Crystal & Space group & Theory & Remark & Result \\
\hline
Ca3In & Pm-3m & r2SCAN meta-GGA & - & magnetic moment 0.79 μB/formula unit \\
Sc2O & R-3m & r2SCAN meta-GGA & - & net magnetic moment 0.00 μB/formula unit \\
Cu2SiS3 & Cmc21 & r2SCAN meta-GGA & - & total magnetic moment 0.00 μB/formula unit \\
Fe6PtNi & Fm-3m & r2SCAN meta-GGA & - & total spin moment 17.96 μB per formula unit \\
mercury(II) amidochloride & Pmma & r²SCAN+rVV10 & - & total spin moment per formula unit 0.00 μB \\
Mo12GeSi3 & Pmmm & r2SCAN meta-GGA & - & net magnetic moment 0.00 μB/formula unit \\
MnV2WO8 & Cmmm & HSE06 hybrid DFT & another spin order may be lower & total spin moment per formula unit 7.00 μB \\
TiOsP & Pnma & r2SCAN meta-GGA & - & magnetic moment per formula unit 0.00 μB \\
KMgBi & Pnma & r2SCAN meta-GGA & - & magnetic moment 0.00 μB/formula unit \\
KNaIr4Zn2Si4 & Pmma & r²SCAN+rVV10 & - & total magnetic moment per formula unit 0.00 μB \\
MnCo4Zn2 & Cmmm & r2SCAN meta-GGA & - & magnetic moment per formula unit 10.5 μB \\
VCr2C2 & Cmcm & DFT (PBEsol) & - & magnetic moment 0.00 μB per formula unit \\
CoIr3Ni & Cm & r²SCAN+rVV10 & another spin order may be lower & total magnetic moment 2.78 μB per formula unit \\
Zr3N2 & R-3c & r2SCAN meta-GGA & - & total magnetic moment per formula unit 0.00 μB \\
GdBeGe & P-6m2 & r2SCAN meta-GGA & - & net moment per formula unit 7.58 μB \\
anhydrous sodium sulfate-V & - & r2SCAN meta-GGA & - & total magnetic moment per formula unit 0.00 μB \\